Simulation summary

MACE-MPA-0+D3(BJ) (machine-learned potential) run on In2TeSe in R3m finished: volume = 32.6 Å³/atom
r2SCAN meta-GGA run on Hf2MgZr2 in C2/c finished: unscreened intraband plasma energy = 2.28 eV, smallest principal value of unscreened ħω_p = 2.14 eV, energy of the lowest-lying plasmon = 15.74 eV, solar-weighted absorptance of an optically thick sample = 40 %, VLT (10 nm film) = 20 %, energy width ΔE of the hyperbolic window = 0.00 eV
LAK run on MoPtZr2 in Fm-3m finished: formation enthalpy = -0.60 eV atom⁻¹
r2SCAN meta-GGA run on CrRbSe2 in R3m, at 600 K finished: frequency below which phonons contribute 50% of κL in 100 nm grains = 72 cm⁻¹, frequency below which phonons contribute 90% of κL in 100 nm grains = 133 cm⁻¹